First-principles data

AMSET without the carriers' screening of phonons (r2SCAN's bands fitted to HSE06's, with spin-orbit coupling) predicts that AuSbS (space group Pca21) has a μn at 600 K from AMSET of 136 cm²/(V s), an n-type PF_max at 600 K calculated with AMSET of 25.0 μW/(cm K²), an n-type Seebeck coefficient S (10¹⁹ cm⁻³, 600 K, AMSET) of -319 μV/K, a maximum n-type thermoelectric figure of merit at 600 K for an assumed κL of 0.98, an AMSET electron mobility along the second-best axis at 600 K of 112 cm²/(V s) and an intrinsic electron–polar-phonon scattering rate at 600 K of 30.3 per ps.